Computed values

crystal	space group	functional	remark	result	lab value
NiYbC2	#38	r²SCAN	-	energy above hull (E_hull) 0.0 meV per atom; cohesion energy 5.84 eV atom⁻¹; N(E_F) 1.19 per eV per atom; γ_bare 11.28 mJ/(mol K²); density 8.91 g cm⁻³; DFT+SOC formation energy -0.378 eV atom⁻¹	-
La8Ga2Ge	C2/m	r²SCAN	-	energy above hull (E_hull) 62 meV per atom; cohesion energy 4.15 eV atom⁻¹; N(E_F) 0.93 per eV per atom; γ_bare 24.2 mJ/(mol K²); density 6.50 g cm⁻³	-
Al2Pt9Ta	#123	r²SCAN	-	energy above hull (E_hull) 0.0 meV per atom; cohesion energy 6.28 eV atom⁻¹; N(E_F) 0.39 per eV per atom; γ_bare 11.0 mJ/(mol K²); density 18.3 g cm⁻³; DFT+SOC formation energy -0.737 eV atom⁻¹	-
MnTa2NbS8	Pmm2	r2SCAN+rVV10	-	energy above hull (E_hull) 69 meV per atom; cohesion energy 5.35 eV atom⁻¹; N(E_F) 0.42 per eV per atom; γ_bare 11.8 mJ/(mol K²); density 5.55 g cm⁻³; DFT+SOC formation energy -1.057 eV atom⁻¹	-
CoBiS2	#166	r²SCAN	-	energy above hull (E_hull) 39 meV per atom; cohesion energy 3.63 eV atom⁻¹; N(E_F) 0.14 per eV per atom; γ_bare 1.28 mJ/(mol K²); density 6.95 g cm⁻³; DFT+SOC formation energy -0.378 eV atom⁻¹	-
Sr2Zn3Sn	Fmmm	r²SCAN	-	energy above hull (E_hull) 63 meV per atom; cohesion energy 2.29 eV atom⁻¹; N(E_F) 0.52 per eV per atom; γ_bare 7.44 mJ/(mol K²); density 5.14 g cm⁻³; DFT+SOC formation energy -0.411 eV atom⁻¹	-
Sn2Cu2Pr	#129	r²SCAN	4f levels left out	energy above hull (E_hull) 0.0 meV per atom; N(E_F) 0.33 per eV per atom; γ_bare 3.85 mJ/(mol K²); density 7.96 g cm⁻³; DFT+SOC formation energy -0.459 eV atom⁻¹	-
Au5Mg6Ge	#65	r²SCAN	-	energy above hull (E_hull) 43 meV per atom; cohesion energy 3.11 eV atom⁻¹; N(E_F) 0.29 per eV per atom; γ_bare 8.2 mJ/(mol K²); density 9.41 g cm⁻³; DFT+SOC formation energy -0.515 eV atom⁻¹	-
Ta4RuS8	#194	r²SCAN	-	energy above hull (E_hull) 0.0 meV per atom; cohesion energy 5.93 eV atom⁻¹; N(E_F) 0.20 per eV per atom; γ_bare 6.1 mJ/(mol K²); density 7.84 g cm⁻³; DFT+SOC formation energy -1.176 eV atom⁻¹	-
Zn6PdCo	#123	r²SCAN	-	energy above hull (E_hull) 46 meV per atom; cohesion energy 2.39 eV atom⁻¹; N(E_F) 0.30 per eV per atom; γ_bare 5.60 mJ/(mol K²); density 8.67 g cm⁻³	-
ordered LaIn1.5Ga0.5	#69	r²SCAN	-	energy above hull (E_hull) 39 meV per atom; cohesion energy 3.65 eV atom⁻¹; N(E_F) 0.46 per eV per atom; γ_bare 3.27 mJ/(mol K²); density 6.77 g cm⁻³	-
Al2Cu8Ge	#12	r²SCAN	-	energy above hull (E_hull) 42 meV per atom; cohesion energy 3.94 eV atom⁻¹; N(E_F) 0.26 per eV per atom; γ_bare 6.7 mJ/(mol K²); density 7.82 g cm⁻³	-
LaCo2GaC	Cmcm	r²SCAN	-	energy above hull (E_hull) 136 meV per atom; cohesion energy 5.00 eV atom⁻¹; N(E_F) 0.61 per eV per atom; γ_bare 7.25 mJ/(mol K²); density 7.41 g cm⁻³	-
ordered TiTe1.5S0.5	#6	r2SCAN+rVV10	-	energy above hull (E_hull) 18 meV per atom; cohesion energy 4.40 eV atom⁻¹; N(E_F) 0.31 per eV per atom; γ_bare 2.19 mJ/(mol K²); density 5.48 g cm⁻³; DFT+SOC formation energy -0.996 eV atom⁻¹	-
ZnNi3	#12	r²SCAN	-	energy above hull (E_hull) 37 meV per atom; cohesion energy 3.95 eV atom⁻¹; N(E_F) 0.89 per eV per atom; γ_bare 8.40 mJ/(mol K²); density 9.10 g cm⁻³	-
ScAgKTe3	#11	r2SCAN+rVV10	-	energy above hull (E_hull) 38 meV per atom; cohesion energy 3.61 eV atom⁻¹; N(E_F) 0.30 per eV per atom; γ_bare 4.20 mJ/(mol K²); density 5.16 g cm⁻³; DFT+SOC formation energy -0.973 eV atom⁻¹	-
GaZn3Sc2	#25	r²SCAN	-	energy above hull (E_hull) 19 meV per atom; cohesion energy 3.04 eV atom⁻¹; N(E_F) 0.51 per eV per atom; γ_bare 7.20 mJ/(mol K²); density 5.73 g cm⁻³	-
AgMg3La	#62	r²SCAN	-	energy above hull (E_hull) 47 meV per atom; cohesion energy 2.54 eV atom⁻¹; N(E_F) 0.67 per eV per atom; γ_bare 7.85 mJ/(mol K²); density 4.20 g cm⁻³	-
La3MgIn12	P4/mmm	r²SCAN	-	energy above hull (E_hull) 14 meV per atom; cohesion energy 3.10 eV atom⁻¹; N(E_F) 0.43 per eV per atom; γ_bare 16.3 mJ/(mol K²); density 7.15 g cm⁻³	-
AuPt2RhBa8	#10	r²SCAN	-	energy above hull (E_hull) 1 meV per atom; cohesion energy 3.61 eV atom⁻¹; N(E_F) 0.35 per eV per atom; γ_bare 9.8 mJ/(mol K²); density 5.60 g cm⁻³; DFT+SOC formation energy -0.540 eV atom⁻¹	-
Zn3RhBa	#74	r²SCAN	-	energy above hull (E_hull) 0.0 meV per atom; cohesion energy 2.78 eV atom⁻¹; N(E_F) 0.41 per eV per atom; γ_bare 4.80 mJ/(mol K²); density 6.49 g cm⁻³	-
Sn2CuSr	#63	r²SCAN	-	energy above hull (E_hull) 0.0 meV per atom; cohesion energy 3.52 eV atom⁻¹; N(E_F) 0.33 per eV per atom; γ_bare 3.12 mJ/(mol K²); density 6.33 g cm⁻³; DFT+SOC formation energy -0.467 eV atom⁻¹	-
Al2LaC2	#164	r²SCAN	-	energy above hull (E_hull) 0.0 meV per atom; cohesion energy 5.62 eV atom⁻¹; N(E_F) 0.22 per eV per atom; γ_bare 2.60 mJ/(mol K²); density 5.14 g cm⁻³	-
HfVAl	Imma	r²SCAN	-	energy above hull (E_hull) 16 meV per atom; cohesion energy 5.21 eV atom⁻¹; N(E_F) 0.77 per eV per atom; γ_bare 5.46 mJ/(mol K²); density 8.16 g cm⁻³; DFT+SOC formation energy -0.342 eV atom⁻¹	-
Pd3Hf2	#63	r²SCAN	-	energy above hull (E_hull) 0.0 meV per atom; cohesion energy 5.78 eV atom⁻¹; N(E_F) 0.45 per eV per atom; γ_bare 5.30 mJ/(mol K²); density 12.92 g cm⁻³; DFT+SOC formation energy -0.776 eV atom⁻¹	-
Zr2GeSb	R-3m	r²SCAN	-	energy above hull (E_hull) 35 meV per atom; cohesion energy 5.26 eV atom⁻¹; N(E_F) 0.50 per eV per atom; γ_bare 4.72 mJ/(mol K²); density 6.90 g cm⁻³; DFT+SOC formation energy -0.814 eV atom⁻¹	-
Co4Nb5P4	#87	r²SCAN	-	energy above hull (E_hull) 0.0 meV per atom; cohesion energy 5.80 eV atom⁻¹; N(E_F) 0.48 per eV per atom; γ_bare 14.7 mJ/(mol K²); density 7.95 g cm⁻³	-
In2AuAg	#38	r²SCAN	-	energy above hull (E_hull) 92 meV per atom; cohesion energy 2.91 eV atom⁻¹; N(E_F) 0.30 per eV per atom; γ_bare 2.80 mJ/(mol K²); density 10.52 g cm⁻³; DFT+SOC formation energy -0.143 eV atom⁻¹	-
Al2IrBa	#160	r²SCAN	-	energy above hull (E_hull) 54 meV per atom; cohesion energy 4.72 eV atom⁻¹; N(E_F) 0.42 per eV per atom; γ_bare 3.96 mJ/(mol K²); density 6.36 g cm⁻³; DFT+SOC formation energy -0.624 eV atom⁻¹	-
Al4CoLa	#63	r²SCAN	-	energy above hull (E_hull) 51 meV per atom; cohesion energy 4.29 eV atom⁻¹; N(E_F) 0.37 per eV per atom; γ_bare 5.22 mJ/(mol K²); density 4.61 g cm⁻³	Al4CoLa (orthorhombic, Pmma): density 4.61 g/cm³
Sn2In2Ba	#139	r²SCAN	-	energy above hull (E_hull) 78 meV per atom; cohesion energy 3.06 eV atom⁻¹; N(E_F) 0.44 per eV per atom; γ_bare 5.20 mJ/(mol K²); density 6.29 g cm⁻³; DFT+SOC formation energy -0.390 eV atom⁻¹	-
Al7Sr2Si	#115	r²SCAN	-	energy above hull (E_hull) 58 meV per atom; cohesion energy 3.57 eV atom⁻¹; N(E_F) 0.24 per eV per atom; γ_bare 5.6 mJ/(mol K²); density 2.96 g cm⁻³	-